Calculated properties

Q: What does r2SCAN+rVV10 give for MgSb$_{3}$O$_{6}$ in R$\bar{3}$?
A: The volume of the conventional unit cell (hexagonal axes, Z = 6) is 813.6 Å³.

Q: What does DFT (LDA) give for Ca4P2O in I4/mmm?
A: The volume of the conventional unit cell is 290.0 Å³ and the number of atoms in the cell is 14.

Q: What does PBEsol+U give for NiVSrAs$_{2}$ in I$\bar{4}$m2?
A: The volume of the conventional unit cell is 189.8 Å³ and the number of atoms in the cell is 10.

Q: What does DFT-r2SCAN give for Li2CdGeO4 in Pmn21?
A: The volume of the conventional unit cell (16 atoms) is 185.6 Å³.

Task: estimate the DFT-HSE06 result for SnCoF$_{6}$ in R$\bar{3}$.
Answer: volume of the conventional unit cell (hexagonal axes) 349.9 Å³ and number of atoms in the cell 24

Task: estimate the DFT-r2SCAN result for ZnCa$_{5}$O$_{6}$ in P$\bar{6}$m2.
Answer: volume of the conventional unit cell (Z = 1) 188.9 Å³

Q: What does DFT-PBEsol give for hexagonal LiI?
A: The volume of the conventional unit cell is 128.7 Å³, the number of atoms in the cell is 4 and the volume per atom is 32.18 Å³.

Q: What does DFT-r2SCAN give for CuTeSe in P2$_{1}$3?
A: The volume of the conventional unit cell (12 atoms) is 261.7 Å³.

Q: What does DFT-r2SCAN give for K$_{2}$SiN$_{2}$ in I$\bar{4}$2d?
A: The volume of the conventional unit cell is 272.2 Å³ and the number of formula units Z is 4.

Task: estimate the DFT-PBE result for CeCuGa in P-62m.
Answer: volume of the conventional unit cell (9 atoms) 176.8 Å³

Q: What does DFT-r2SCAN give for Al$_{2}$ZnTe$_{4}$ in I$\bar{4}$2m?
A: The volume of the conventional unit cell (Z = 2) is 432.6 Å³.

Task: estimate the DFT-r2SCAN result for CdHgSi$_{2}$As$_{4}$ in I$\bar{4}$.
Answer: volume of the conventional unit cell 1151 Å³ and number of formula units Z 6

Q: What does DFT-PBE give for SnCuPdSb in P3m1?
A: The volume of the conventional unit cell (4 atoms) is 82.08 Å³.

Q: What does SCAN+rVV10 give for MgTe in Pmmn?
A: The volume of the conventional unit cell is 423.2 Å³, the number of atoms in the cell is 12 and the volume per atom is 35.26 Å³.

Q: What does DFT-PBEsol give for PtIrW$_{2}$ in Pmm2?
A: The volume of the conventional unit cell (4 atoms) is 59.43 Å³.

Q: What does DFT-r2SCAN give for Ti$_{7}$HfN$_{8}$ in Fm$\bar{3}$m?
A: The volume of the conventional unit cell (64 atoms) is 625.9 Å³.